Within PET-OMAD-S+D3(BJ) (machine-learned potential), InAlPSb (Pmm2) is found to have a volume of the unit cell (4 atoms) of 104.3 Å³ and a volume per atom of 26.07 Å³. Cs₂H₂SSe (P-1, No. 2) was studied in WC, where its unit cell volume (12 atoms) equals 368.5 Å³. KPbLaBr6 (P-31c) was studied in r²SCAN+rVV10, where its unit-cell volume equals 690.5 Å³ and its number of formula units Z equals 2. Within HSE06, Ta₂NbRu₆Pt₃ (C2/m, No. 12) is found to have a unit cell volume of 349.3 Å³ and a number of formula units Z of 2.